| compound | symmetry | system | method | result | expt. |
|---|---|---|---|---|---|
| In2GaAlAs4 | R3m | - | PBEsol | lowest Γ-point phonon frequency excluding acoustic modes (imaginary reported as negative) 36.76 cm^-1; average κ_L at 300 K 16.08 W/mK; phonon thermal conductivity κ_ph in the plane normal to c at 300 K 17.85 W/mK; mean κ_lat of the monoisotopic crystal at T = 300 K 16.13 W/mK | - |
| germanium diselenide | I-42d | +1.5% biaxial strain parallel to (110) | r2SCAN | lowest Γ-point phonon frequency excluding acoustic modes (imaginary reported as negative) 54.84 cm^-1; ε_∞ (isotropic average) 6.462; static refractive index n(0) averaged over directions 2.542 | unstrained GeSe2 (phase not stated): refractive index = 2.65 (at 589 nm, least principal value) |
| HfCoP | P-6m2 | - | MACE-MPA-0 (machine-learned potential) | lowest Γ-point phonon frequency excluding acoustic modes (imaginary reported as negative) 125.8 cm^-1 | - |
| SnSi5C6 | P3m1 | - | r2SCAN | lowest Γ-point phonon frequency excluding acoustic modes (imaginary reported as negative) 97.00 cm^-1; average κ_L at 300 K 147.6 W/mK; phonon thermal conductivity κ_ph in the plane normal to c at 300 K 194.4 W/mK; mean κ_lat of the monoisotopic crystal at T = 300 K 184.5 W/mK | - |
| YTaGe | P4/nmm | - | r2SCAN | lowest Γ-point phonon frequency excluding acoustic modes (imaginary reported as negative) 112.7 cm^-1 | - |
| MgSn2HgTe4 | P2/m | - | PET-OMAD-S (machine-learned potential) | lowest Γ-point phonon frequency excluding acoustic modes (imaginary reported as negative) 28.33 cm^-1 | - |
| Sr2ScAgO4 | P4/mmm | - | PBEsol | lowest Γ-point phonon frequency excluding acoustic modes (imaginary reported as negative) 55.29 cm^-1; ε_∞ (isotropic average) 4.624; static refractive index n(0) averaged over directions 2.150; birefringence (n_e − n_o) 0.077 | - |
| Sc3GeSe2 | Immm | +1.5% uniaxial strain along [100] | r2SCAN | lowest Γ-point phonon frequency excluding acoustic modes (imaginary reported as negative) 112.5 cm^-1 | - |
| gallium vanadate | Cmcm | - | PBEsol | lowest Γ-point phonon frequency excluding acoustic modes (imaginary reported as negative) 148.9 cm^-1; ε_∞ (isotropic average) 4.454; average κ_L at 300 K 11.75 W/mK; mean κ_lat of the monoisotopic crystal at T = 300 K 11.81 W/mK; static refractive index n(0) averaged over directions 2.110 | - |
| calcium metagermanate perovskite | Pnma | - | PBEsol | lowest Γ-point phonon frequency excluding acoustic modes (imaginary reported as negative) 141.5 cm^-1; ε_∞ (isotropic average) 4.556; static refractive index n(0) averaged over directions 2.135 | - |
| Ni4Zn3Al | I4/mmm | at 7.5 GPa | SevenNet-0 (machine-learned potential) | lowest Γ-point phonon frequency excluding acoustic modes (imaginary reported as negative) 124.3 cm^-1 | - |
| ordered TaSi0.5Ge1.5 | Cm | - | PET-OMAD-S (machine-learned potential) | lowest Γ-point phonon frequency excluding acoustic modes (imaginary reported as negative) 122.2 cm^-1 | - |
| Zn2GaPN4 | I-4 | - | PET-MAD-S 1.6 (machine-learned potential) | lowest Γ-point phonon frequency excluding acoustic modes (imaginary reported as negative) 176.7 cm^-1 | - |
| FeNi4Cu2 | C2/m | - | EAM (force field) | lowest Γ-point phonon frequency excluding acoustic modes (imaginary reported as negative) 100.1 cm^-1 | - |
| ZrPtSe3Te | P3m1 | - | HSE06+D3(BJ) | lowest Γ-point phonon frequency excluding acoustic modes (imaginary reported as negative) 37.28 cm^-1 | - |
| CuAg3Si2Se6 | P1 | at 1.5 GPa | HSE06 | lowest Γ-point phonon frequency excluding acoustic modes (imaginary reported as negative) 27.52 cm^-1 | - |
| Mg4TeSe3 | Pm-3m | -1% biaxial strain in the (111) plane | r2SCAN | lowest Γ-point phonon frequency excluding acoustic modes (imaginary reported as negative) 63.37 cm^-1 | - |
| ordered Ge0.25Si0.75 | I-42d | uniaxial strain ε = +1.5% along [100] | PBEsol | lowest Γ-point phonon frequency excluding acoustic modes (imaginary reported as negative) 107.9 cm^-1 | - |
| Ti2CuAg3 | P-6m2 | +0.75% biaxial strain in the (11-20) plane | SevenNet-l3i5 (machine-learned potential) | lowest Γ-point phonon frequency excluding acoustic modes (imaginary reported as negative) -45.44 cm^-1 | - |
| Zn5S4Te | R3m | - | PET-MAD-S 1.6 (machine-learned potential) | lowest Γ-point phonon frequency excluding acoustic modes (imaginary reported as negative) 40.19 cm^-1; average κ_L at 300 K 12.46 W/mK; phonon thermal conductivity κ_ph in the plane normal to c at 300 K 14.37 W/mK; κ_L along the c axis at 300 K 8.627 W/mK; mean κ_lat of the monoisotopic crystal at T = 300 K 13.01 W/mK | - |
| La2Ni3Pd4 | Fmmm | - | MACE-MPA-0 (machine-learned potential) | lowest Γ-point phonon frequency excluding acoustic modes (imaginary reported as negative) 38.49 cm^-1 | - |
| YMoN3 | Ama2 | - | r2SCAN | lowest Γ-point phonon frequency excluding acoustic modes (imaginary reported as negative) 78.98 cm^-1; average κ_L at 300 K 5.531 W/mK; mean κ_lat of the monoisotopic crystal at T = 300 K 5.558 W/mK | - |
| MgPb3SnS5 | R3m | -3.6% uniaxial strain along [0001] | PBEsol | lowest Γ-point phonon frequency excluding acoustic modes (imaginary reported as negative) 37.37 cm^-1 | - |
| CsBaCO3F | P-6m2 | - | SevenNet-l3i5 (machine-learned potential) | lowest Γ-point phonon frequency excluding acoustic modes (imaginary reported as negative) 56.61 cm^-1 | - |